Within DFT-r2SCAN, AgIrF7 (C2/m) is found to have a calculated minimum direct band gap of 0.11 eV.
Within DFT-HSE06, LuBiO3 (Pnma) is found to have a calculated minimum direct band gap of 3.62 eV.